Calculated properties

Within r2SCAN+rVV10, Pb2HfTiO6 in P4mm is found to have a cell volume of 133.7 Å³ and a number of formula units Z of 1. Ag5In2Ga4 in C2/m was studied in r²SCAN, where its cell volume (Z = 2) equals 422.0 Å³. Within r2SCANh, Ga2GeTe in I-42d is found to have a cell volume (16 atoms) of 421.4 Å³ and a volume per atom of 26.34 Å³. Cd2ZnAsI3 in Pm was studied in r2SCAN+rVV10, where its cell volume equals 246.8 Å³, its number of formula units Z equals 1 and its volume per atom equals 35.26 Å³. Within MACE-MPA-0 (machine-learned potential), EuNi2As2 in I4/mmm is found to have a cell volume of 169.7 Å³ and a number of atoms in the cell of 10. Within SevenNet-0 (machine-learned potential), LiGaSSe in I2_12_12_1 is found to have a cell volume (16 atoms) of 356.3 Å³. Cd3S2Se in Pmn2_1 was studied in DFT-LDA, where its cell volume (Z = 2) equals 304.8 Å³. Sn in Cmmm was studied in r2SCAN+rVV10, where its cell volume (4 atoms) equals 110.8 Å³. ZrO2 (zirconium oxide) in P4_2/nmc was studied in DFT-LDA, where its cell volume equals 65.25 Å³, its number of atoms in the cell equals 6 and its volume per atom equals 10.88 Å³. Within r2SCAN+rVV10, Sr3Al2P4 in C2/c is found to have a cell volume of 888.1 Å³ and a number of formula units Z of 4. Within r²SCAN, MgPd9Bi2 in P4/mmm is found to have a cell volume of 198.2 Å³, a number of atoms in the cell of 12 and a volume per atom of 16.52 Å³. ordered Sn0.75Ge0.25O in C2/m was studied in rev-vdW-DF2, where its cell volume equals 560.3 Å³ and its number of atoms in the cell equals 32. Li2SnS3 in Cc was studied in GGA-PBEsol, where its cell volume (Z = 4) equals 522.2 Å³. Pb2CdSe2Te in P-3m1 was studied in r2SCAN-L, where its cell volume equals 174.5 Å³ and its number of formula units Z equals 1. TmTaIr6 in P4/mmm was studied in r²SCAN, where its cell volume (Z = 1) equals 122.9 Å³ and its volume per atom equals 15.36 Å³. CaBeZnAs2 in P3m1 was studied in r2SCAN+rVV10, where its cell volume (5 atoms) equals 95.85 Å³. Within r2SCAN+rVV10, Na2TeO3 in P21/c is found to have a cell volume (Z = 4) of 337.4 Å³. Within PET-OMat-S (machine-learned potential), K2PtC2 in P-3m1 is found to have a cell volume of 122.9 Å³ and a number of atoms in the cell of 5. Within GGA-PBE, Zn2CdSb2P4 in P-42m is found to have a cell volume of 225.5 Å³ and a number of formula units Z of 1. Cs2Re2S5 in R-3c was studied in r2SCAN+rVV10, where its cell volume (hexagonal axes, 162 atoms) equals 4646 Å³. Zr2VFe3 in P6_3/mmc was studied in GGA-PBEsol, where its cell volume (Z = 2) equals 168.8 Å³. Within r²SCAN, PdAu2 in Cmmm is found to have a cell volume (Z = 4) of 199.9 Å³. Within r²SCAN, ZnTe (zinc telluride) is found to have a cell volume (8 atoms) of 226.5 Å³. Within GGA-PBEsol, Ca2SnTe3 in C2/m is found to have a cell volume (Z = 2) of 377.2 Å³.